Task: estimate the r2SCAN result for cubic double perovskite Sr2MgTeO6 [Fm-3m].
Answer: energy above hull 0.0 meV/atom, cohesive energy 5.01 eV/atom, density 5.65 g/cm³ and formation energy with spin-orbit coupling -2.537 eV/atom

Q: What does r2SCAN+U give for V2O3F3 [P1]?
A: The energy above hull is 35 meV/atom and the density is 3.43 g/cm³.

Q: What does r2SCAN+rVV10 give for K6Si2OS6 [P21/c]?
A: The energy above hull is 0.0 meV/atom, the cohesive energy is 3.99 eV/atom and the density is 2.14 g/cm³.

Task: estimate the r2SCAN+rVV10 result for KPbGaTe3 [Cmcm].
Answer: energy above hull 39 meV/atom, cohesive energy 3.11 eV/atom, density 5.59 g/cm³ and formation energy with spin-orbit coupling -0.646 eV/atom